Simulation summary

formula; space group; system; theory; remark; result; observed
LiPO₃; C2/c; -; r²SCAN; -; formation energy -2.5 eV per atom; LiPO3 (monoclinic, P2/c): formation enthalpy -1254.8 kJ/mol (298 K)
cubic AlP; -; +1% biaxial strain in the (001) plane; GGA-PBEsol; -; static dielectric constant 11; unstrained AlP (zincblende, F-43m): static permittivity 9.8 (298 K)
SiMoN₂H₄; Amm2; nanosheet, 2 layers; HSE06@PBE; -; surface electron affinity 4.0 eV; -
Li₂SiTeO₆; P3̄1c; -; r²SCAN; -; formation energy -2.1 eV per atom; -
BaBi3; Pm-3m; -; PBEsol, quasi-harmonic to first order; -; "mean linear thermal expansion at 300 K by PBEsol 30.6 10⁻⁶/K; mean Grüneisen parameter at 300 K by PBEsol 3.20"; -
LiPt₃Sn₂; R3̄m; -; r²SCAN; -; "plasma energy in r2SCAN 5.67 eV; resistivity at 300 K of a square wire 8 nm wide in r2SCAN 23.4 μΩ cm; phonon-limited resistivity at 77 K by Ziman's formula in r2SCAN 2.56 μΩ cm; rise of the phonon-limited resistivity with temperature at 300 K in r2SCAN 0.35 % per K; Drude lifetime of the electrons at 300 K in r2SCAN 12.2 fs; ratio of the highest to the lowest resistivity by direction 2.06"; -
TlGaSe₂; I4/mcm; -; GGA-PBEsol; -; lowest optical phonon at the zone centre (negative if imaginary) 18.97 cm⁻¹; -
Rb₂Nb₄O₅F₂; I4/mmm; -; GGA-PBEsol; -; "logarithmic mean energy of the phonons that couple 28.9 meV; product of λ and the phonons' mean square energy 265 meV²"; -
LiSbO₃; R3c; -; HSE; -; "computed least direct gap 3.98 eV; density 5.77 g/cm³"; -
Cd2(SO3)(SO4); Pm; -; r²SCAN; -; volume 13 Å³ per atom; -
SrPt2Ga; R-3m; wavelength: 800, thickness: 10; PBEsol, for the best-conducting or the mean polarisation; above a zero of ε1 at 6.75 eV that is too damped to count; energy of the lowest plasmon for the best-conducting or the mean polarisation 10.66 eV; -
As-doped ZnTe (10^17.9 cm⁻³) grown at 1000 °C with an anion share of 0.1; -; -; VASP (PBEsol); -; "log10 of the holes per cm³ 18.36; log10 of the compensating charge per cm³ 14.73; log10 of the solubility per cm³ 20.55; supersaturation -1.22 eV"; -